DFT results

Compound & Symmetry & Method & Result \\
\hline
Ga7CCl12 & R-3 & DFT-PBE & unit-cell volume (hexagonal axes) 1334 Å³; number of atoms in the cell 60 \\
B2 MgY & Pm-3m & SevenNet-l3i5 (machine-learned potential) & unit-cell volume 55.02 Å³; number of atoms in the cell 2 \\